Calculated properties

r2SCAN gives SrCuPS4 (Ama2) a ρ_calc of 3.30 g/cm^3, a decomposition energy (negative if stable) of 26 meV/atom and a cohesive energy of 3.99 eV/atom.
r2SCAN predicts that the V-Os-Be compound V7Os5Be4 (P2, #3) has a ρ_calc of 11.41 g/cm^3, a cohesive energy of 5.85 eV/atom and a total DOS at the Fermi energy of 0.457 per eV per atom.
r2SCAN gives sodium thallium aluminum fluoride (NaTl2AlF6) (Fm-3m, #225) a ρ_calc of 6.63 g/cm^3, a decomposition energy (negative if stable) of -29 meV/atom and a cohesive energy of 4.40 eV/atom.
r2SCAN+U+rVV10 predicts that sodium tetrachloroferrate(III) (NaFeCl4) (P2_12_12_1, #19) has a ρ_calc of 2.44 g/cm^3 and a decomposition energy (negative if stable) of 12 meV/atom.
r2SCAN gives hafnium tungsten gallium hydride (Hf3W2Ga3H) (P6_3/mcm, #193) a ρ_calc of 13.24 g/cm^3, a decomposition energy (negative if stable) of 55 meV/atom, a cohesive energy of 5.49 eV/atom and a total DOS at the Fermi energy of 0.58 per eV per atom.
r2SCAN gives protactinium nickel phosphide (PaNiP) (I4_1md, #109) a ρ_calc of 10.61 g/cm^3, a decomposition energy (negative if stable) of 19 meV/atom, a cohesive energy of 5.96 eV/atom and a total DOS at the Fermi energy of 0.53 per eV per atom.
PBEsol gives chromium carbide (CrC2) (P6_222, #180) a ρ_calc of 6.041 g/cm^3, a mean nearest-neighbour distance of 1.978 angstrom, a lattice parameter along the a axis of 3.791 angstrom, a cell parameter along the c axis of 5.038 angstrom and an average nearest-neighbor distance at the 10-coordinate C site of 2.112 angstrom.
PBE gives sulvanite-type copper niobium sulfide a ρ_calc of 4.02 g/cm^3 and a cohesive energy of 4.35 eV/atom.
r2SCAN predicts that the Ca-Ti-Bi compound CaTiBi (P4/nmm, #129) has a ρ_calc of 6.27 g/cm^3, a cohesive energy of 3.61 eV/atom and a total DOS at the Fermi energy of 0.07 per eV per atom.
PBEsol predicts that barium actinium platinum antimonide (BaAcPt2Sb2) (P-3m1, #164) has a ρ_calc of 9.96 g/cm^3 and a total DOS at the Fermi energy of 0.26 per eV per atom.
r2SCAN+rVV10 predicts that Ba1 Ge1 H1 In1 (R3m, #160) has a ρ_calc of 5.57 g/cm^3, a cohesive energy of 3.29 eV/atom and a total DOS at the Fermi energy of 0.034 per eV per atom.
r2SCAN+rVV10 predicts that lead indium iodide (PbInI5) (P4/n, #85) has a ρ_calc of 5.24 g/cm^3 and a cohesive energy of 2.48 eV/atom.